First-principles data

NiBaSe2O8 (R-3) by DFT-PBEsol => volume of the conventional unit cell (hexagonal axes, Z = 3) 479.9 Å³, volume per atom 13.33 Å³
TaTiZrLiC2S2 (R3m) by DFT-r2SCAN => unit-cell volume (hexagonal axes) 326.2 Å³, number of atoms in the cell 24
Al3NbTi2 (Cmmm) by DFT-r2SCAN => unit cell volume 194.5 Å³, number of formula units Z 2
BaPdBiO6 (P312) by rev-vdW-DF2 => unit cell volume 147.0 Å³, number of formula units Z 1, volume per atom 16.33 Å³
boron phosphide (BP) (P-6m2) by DFT-r2SCAN => unit-cell volume (2 atoms) 20.76 Å³, volume per atom 10.38 Å³
Cs2HfS3 (P21/m) by SevenNet-l3i5 (machine-learned potential) => cell volume 364.9 Å³, number of formula units Z 2
YRbS2 (R-3m) by DFT (LDA) => unit cell volume (hexagonal axes) 305.4 Å³, number of formula units Z 3, volume per atom 25.45 Å³
LiMg(NH3)2(BH4)3 (P63/m) by DFT-r2SCAN => unit cell volume (50 atoms) 411.0 Å³